TiRu3P2 [Pmc21] by PET-MAD-S 1.6 (machine-learned potential) -> formation energy from the elements -0.8 eV atom⁻¹
Al₄Pt₂Ir [C2/m] by PET-OMAD-S (machine-learned potential) (remark: without LO-TO splitting) -> ω_max(Γ) 391 cm⁻¹